Computed values

When BiPoBr [P3m1] is calculated with r2SCAN+rVV10, the bulk modulus is 25 GPa. We ran r²SCAN on CdK₆O₄ [P6₃mc] and found that its bulk modulus is 39 GPa.